r2SCAN predicts that Ni$_{5}$Hf (space group F$\bar{4}$3m, No. 216) has a unit cell volume of 289.9 Å³ and a number of formula units Z of 4.
r2SCAN predicts that AgPdMg$_{2}$ (space group P4/mmm, No. 123) has a unit cell volume of 67.24 Å³ and a number of formula units Z of 1.
EAM (force field) gives Pd$_{2}$Ti (space group I4/mmm, No. 139) (remark: doubtful: it relaxed to a cell whose proportions differ from the given one's by over 8%) a unit cell volume of 97.61 Å³ and a number of atoms in the cell of 6.
r²SCAN+rVV10 predicts that PdBa$_{2}$ (space group R$\bar{3}$m, No. 166) has a unit cell volume (hexagonal axes, 9 atoms) of 402.0 Å³.
optB86b-vdW gives Hf$_{2}$GeSiO$_{8}$ (space group Cmm2, No. 35) a unit cell volume of 254.9 Å³ and a number of formula units Z of 2.
r²SCAN+D4 gives C$_{3}$H$_{7}$O$_{3}$Br (space group P1, No. 1) a unit cell volume (Z = 1) of 156.9 Å³.
r²SCAN+U predicts that MnBrCl$_{2}$ (space group Immm, No. 71) has a unit cell volume (8 atoms) of 207.7 Å³.
r2SCAN gives In$_{2}$K$_{2}$SiS$_{4}$ (space group P2$_{1}$2$_{1}$2, No. 18) a unit cell volume of 538.6 Å³ and a number of atoms in the cell of 18.
PBEsol predicts that germanium oxide (space group C2/c, No. 15) has a unit cell volume (Z = 16) of 633.3 Å³.
PET-OMat-S (machine-learned potential) predicts that Cr$_{2}$TaNbC$_{4}$ (space group R$\bar{3}$m, No. 166) has a unit cell volume (hexagonal axes, 24 atoms) of 242.3 Å³.
LAK predicts that NiAs-type chromium(II) telluride has a unit cell volume (Z = 2) of 99.80 Å³.
r2SCAN gives CuCsTeSe$_{3}$ (space group P2$_{1}$3, No. 198) a unit cell volume of 878.2 Å³ and a number of formula units Z of 4.
r2SCAN predicts that RbLiN$_{2}$O$_{6}$ (space group Pc, No. 7) has a unit cell volume of 571.2 Å³, a number of atoms in the cell of 40 and a volume per atom of 14.28 Å³.
PBE+D3(BJ) predicts that ZrTaTe$_{2}$S$_{2}$ (space group P2/m, No. 10) has a unit cell volume of 140.8 Å³ and a number of atoms in the cell of 6.
r²SCAN+D3(BJ) gives cubic lanthanum(III) oxide (space group Ia$\bar{3}$, No. 206) a unit cell volume (80 atoms) of 1461 Å³.
LDA gives MnLiK$_{2}$H$_{6}$ (space group P$\bar{3}$m1, No. 164) a unit cell volume of 123.9 Å³ and a number of atoms in the cell of 10.
RPBE predicts that TiLi2Al (space group Fm-3m) has a unit cell volume of 247.3 Å³ and a number of formula units Z of 4.
r2SCAN gives ThPtSn (space group F-43m) a unit cell volume of 314.0 Å³, a number of atoms in the cell of 12 and a volume per atom of 26.17 Å³.
r²SCAN+rVV10 predicts that Bi$_{2}$Ca$_{9}$Te$_{6}$ (space group P2$_{1}$/c, No. 14) has a unit cell volume of 2256 Å³, a number of formula units Z of 4 and a volume per atom of 33.17 Å³.
vdW-DF3-opt2 predicts that Ge$_{3}$SeTe$_{2}$ (space group P3m1, No. 156) has a unit cell volume of 154.7 Å³, a number of formula units Z of 1 and a volume per atom of 25.78 Å³.
LDA gives RbHf2Cl6 (space group P-31m) a unit cell volume of 240.2 Å³ and a number of formula units Z of 1.
r²SCAN+U gives SnCrMgLaO$_{6}$ (space group Pc, No. 7) a unit cell volume (20 atoms) of 232.8 Å³.
r²SCAN+rVV10 predicts that C8H12N4 (space group P-1) has a unit cell volume (24 atoms) of 220.4 Å³.
PBE predicts that Ba2PtAuAs2 (space group P-6m2) has a unit cell volume (6 atoms) of 163.9 Å³.
PBEsol gives BiInO$_{4}$ (space group Cmmm, No. 65) a unit cell volume of 161.6 Å³, a number of atoms in the cell of 12 and a volume per atom of 13.46 Å³.
r2SCAN gives In$_{3}$CdZr$_{2}$ (space group Cmmm, No. 65) a unit cell volume (Z = 2) of 262.0 Å³.
r2SCAN gives IrRu$_{2}$Ni$_{2}$ (space group P2$_{1}$/m, No. 11) a unit cell volume (10 atoms) of 125.2 Å³ and a volume per atom of 12.52 Å³.
PBEsol gives CuLiAu$_{6}$La$_{8}$ (space group Fmm2, No. 42) a unit cell volume (64 atoms) of 1684 Å³ and a volume per atom of 26.31 Å³.
PBE predicts that TiIrSi2 (space group P4/mmm) has a unit cell volume of 55.51 Å³ and a number of formula units Z of 1.
r²SCAN+rVV10 predicts that SnEuP (space group P4/nmm, No. 129) has a unit cell volume of 156.1 Å³ and a number of atoms in the cell of 6.
r²SCAN+rVV10 predicts that dirubidium pentasulfide (space group P2$_{1}$2$_{1}$2$_{1}$, No. 19) has a unit cell volume of 777.6 Å³, a number of atoms in the cell of 28 and a volume per atom of 27.77 Å³.
PBEsol predicts that C49 zirconium disilicide has a unit cell volume of 196.0 Å³ and a number of atoms in the cell of 12.